## ZrPt9Sn2 (space group P4/mmm)
r2SCAN results
maximum ρλ over the transport axes: 50.4 ×10⁻¹⁶ Ω m²